Calculated properties

crystal	space group	case	theory	remark	energy of defect formation with the Fermi level at the gap centre [eV]
wurtzite AlN	P63mc	Pt on Al's site, in the growth that favours it most	r²SCAN with HSE06 band edges	-	5.89
Ba5SrO6	C2/m, #12	V_Ba center, site 4g at 0 0.34 0, in the growth that favours it most	r²SCAN with HSE06 band edges	further charges may be stable	0.19
SrP2	P21/c	Si on P's site, site 4e at 0.43 0.6 0.28, in the growth that favours it most	r²SCAN with HSE06 band edges	-	1.62
SrCa2Se3	P-3m1, #164	V_Ca center, in the growth that favours it most	r²SCAN+rVV10 with HSE06 band edges	-	1.02
Rb2GeS3	C2/m	Rb vacancy, site 4i at 0.08 0 0.36, in the growth that favours it most	r²SCAN+rVV10 with HSE06 band edges	further charges may be stable	0.71
half-Heusler ScNiSb	-	V_Ni center, in the growth that favours it most	r²SCAN with HSE06 band edges	-	0.34
CuInW2O8	C2/c	N on O's site, site 8f at 0.14 0.05 0.06, in the growth that favours it most	r²SCAN with HSE06 band edges	-	2.39
BeCdGe2P4	I-4, #82	O_P center, in the growth that favours it most	r²SCAN with HSE06 band edges	-	2.93
sodalite-type Mg4P6N12S	-	V_S center, in the growth that favours it most	r²SCAN with HSE06 band edges	further charges may be stable	1.56
PtTeSe4	C2/m, #12	Al_Te center, in the growth that favours it most	r²SCAN+rVV10 with HSE06 band edges	Its formation energy is below zero at every Fermi level, so either the crystal takes up this defect in bulk, or a competing phase that would limit it isn't listed	-0.41
delafossite AgScO2	R-3m	Sc on Ag's site, in equilibrium with the phases into which the crystal would decompose	r²SCAN with HSE06 band edges	-	5.69
Ba3Ti2O7	Fmm2, #42	V_Ba center, site 8c at 0 0.18 0.0, in the growth that favours it most	r²SCAN with HSE06 band edges	further charges may be stable	1.33